Simulation summary

## Na6MgS4 (space group P63mc), compare: mixture
LDA against the same mixture results
LDA energy relative to the mixture of competing phases: -3 meV/atom

## YNi$_{2}$RhPt$_{2}$ (space group Cmmm), compare: mixture
LDA against the same mixture results
LDA energy relative to the mixture of competing phases: 17 meV/atom